r²SCAN predicts that the Pt-Hg-Tl compound Pt₃HgTl₂ in P6/mmm has a volume of the conventional unit cell (6 atoms) of 129.2 Å³ and a volume per atom of 21.53 Å³. r²SCAN predicts that KTl₃Br₄ (potassium thallium bromide) in Pm3̄m has a volume of the conventional unit cell (8 atoms) of 296.4 Å³ and a volume per atom of 37.05 Å³. r²SCAN predicts that K4Ac7Cl25 in P21/m has a cell volume V (72 atoms) of 2068 Å³ and a volume per atom of 28.72 Å³. PBEsol predicts that In₆AlP₅As₂ in R3m has a unit cell volume (hexagonal axes, Z = 3) of 1065 Å³. r2SCAN+rVV10 predicts that BaLuInTe₄ (barium lutetium indium telluride) in Pnma has a cell volume V (28 atoms) of 940.8 Å³. PBE predicts that CoPt2Ni2Si4 in P3m1 has a conventional cell volume (Z = 1) of 129.4 Å³ and a volume per atom of 14.38 Å³. HSE06 predicts that KAuC₂ (potassium gold carbide) in P4/mmm has a unit-cell volume (4 atoms) of 97.27 Å³ and a volume per atom of 24.32 Å³. PBE+D3(BJ) predicts that Mg₃PAs in Cmme has a cell volume of 437.8 Å³, a number of formula units Z of 4 and a volume per atom of 21.89 Å³. r²SCAN predicts that the Mg-In compound Mg₅In₂ in Ibam has a unit-cell volume of 640.1 Å³ and a number of atoms in the cell of 28. r²SCAN gives NaVB₄ (sodium vanadium boride) in P6/mmm a cell volume V (6 atoms) of 56.58 Å³. HSE06 gives ZnGa₂AsPO₇ in R3 a unit cell volume (hexagonal axes, Z = 3) of 490.0 Å³. rMS-RPBEl gives In₆LuScO₂ (indium lutetium scandium oxide) in Fm3̄m a conventional cell volume (40 atoms) of 866.5 Å³. PBEsol gives CsK₂Br₃ (cesium potassium bromide) in I4/mmm a cell volume (12 atoms) of 475.7 Å³. vdW-DF2 predicts that Na₂ZnGe₂S₆ in Cc has a volume of the conventional unit cell (44 atoms) of 1109 Å³. PBEsol predicts that the Mn-Co-In-Ga compound MnCo₂InGa₂ in I4/mmm has a cell volume of 313.7 Å³, a number of atoms in the cell of 24 and a volume per atom of 13.07 Å³. PBE gives MgZn₅S₆ (magnesium zinc sulfide) in Cm a cell volume of 496.1 Å³, a number of atoms in the cell of 24 and a volume per atom of 20.67 Å³. r²SCAN gives Mn₄GaC₂ (manganese gallium carbide) in Cmcm a cell volume (Z = 4) of 305.2 Å³. WC gives NaCl-type SrS a unit cell volume (Z = 4) of 214.9 Å³. rev-vdW-DF2 predicts that GeClBr in C2/m has a cell volume V (Z = 4) of 338.8 Å³. r²SCAN predicts that Tl₂BaCdF₆ (thallium barium cadmium fluoride) in P2₁/c has a unit cell volume of 395.4 Å³ and a number of formula units Z of 2. r²SCAN gives CoNi₄Zn₂Si₈ (cobalt nickel zinc silicide) in I4̄m2 a volume of the unit cell of 392.7 Å³, a number of formula units Z of 2 and a volume per atom of 13.09 Å³. PBEsol gives HfZrMo₂O₈ (hafnium zirconium molybdenum oxide) in C222 a volume of the unit cell (24 atoms) of 320.5 Å³. r²SCAN gives the Pd-In-Al compound Pd₄In₃Al in R3 a unit-cell volume (hexagonal axes) of 409.4 Å³ and a number of atoms in the cell of 24. MS2 gives bcc Ta a volume of the unit cell of 35.28 Å³, a number of atoms in the cell of 2 and a volume per atom of 17.64 Å³.